Simulation summary

1. rhombohedral Sb₂S₃ (space group No. 166): r²SCAN+rVV10 electron affinity of the monolayer 5.05 eV, layer thickness between outermost atomic planes 6.49 Å, relaxation strain of the exfoliated layer -0.2 %, interlayer spacing in the crystal 9.29 Å, shortest interatomic distance between layers 3.60 Å